Simulation summary

We ran Boltzmann equation in r²SCAN+U on PtVO4 (platinum vanadium oxide) in P-42_1m, #113 and found that its wave-like tunneling fraction of the lattice thermal conductivity at 300 K from the Boltzmann transport equation with r2SCAN+U is 0.88 % and its average phonon linewidth-to-frequency ratio at 300 K from the Boltzmann transport equation with r2SCAN+U is 0.91 %. We ran Boltzmann equation in r²SCAN+U on CoNb2O6 in Pbcn and found that its wave-like tunneling fraction of the lattice thermal conductivity at 300 K from the Boltzmann transport equation with r2SCAN+U is 11.66 % and its average phonon linewidth-to-frequency ratio at 300 K from the Boltzmann transport equation with r2SCAN+U is 2.00 %.